Q: What does r²SCAN give for monoclinic intermetallic Sr2Cu2Au (space group No. 12)?
A: The average net Bader charge per Sr atom is 1.33 e, the average net Bader charge per Cu atom is -0.72 e and the average net Bader charge per Au atom is -1.23 e.